{"compound": "Sc₄As₃S", "space_group": "Cmmm, orthorhombic", "method": "r²SCAN", "product λ⟨ω²⟩ of EPC constant and mean square phonon frequency in r2SCAN, with any SOC correction [meV²]": 134, "ω_log (r2SCAN, with any SOC correction) [meV]": 25.0}